Computed values

amorphous Co71P17Nb12
functional: r2SCAN
remark: a learned potential made the glass
constant-volume specific heat (harmonic approximation, 500 K): 0.413 J g⁻¹ K⁻¹
constant-volume specific heat (harmonic approximation, 600 K): 0.417 J g⁻¹ K⁻¹

Ca3PtP2 (Pnma)
functional: r2SCAN
calculated band gap: 0.1 eV

CaCeNa₂Se₄ (P2/m)
functional: r2SCAN+rVV10 shifted to the HSE06 gap
refractive index at 589 nm at 40° to the c axis: 2.55
RI at 589 nm (along b): 2.94
refractive index at 589 nm in a direction 21° from the a axis: 2.96

Ca13Mg2 (P-1)
functional: r2SCAN
number of interstitial electrons per formula unit: 0.79

LiNb₂O₅ (P-1), treated as non-magnetic
functional: r2SCAN
mass density: 5.02 g/cm3
cohesive energy: 6.31 eV atom⁻¹
DOS at the Fermi level: 0.175 per eV per atom

GaLa₂Pt₄Zn₃ (P-4m2)
functional: r2SCAN
magnitude of e²qQ/h at the Ga site: 9.18 MHz
highest zero-field quadrupole resonance frequency of the Ga nuclei: 4.59 MHz

CCaCo (P2₁/c)
functional: r2SCAN
second-order elastic constant C44: 83.3 GPa
second-order elastic constant C55: 57.3 GPa
second-order elastic constant C66: 48.1 GPa
second-order elastic constant C15: -10.9 GPa
second-order elastic constant C25: -15.7 GPa
second-order elastic constant C35: -44.8 GPa

CdNa₂STe (P3m1), (11-20) slab, 6.8 Å thick film
functional: LDA
remark: doubtful: it includes the strain energy of another functional's geometry
E_surf: 0.5 J/m^2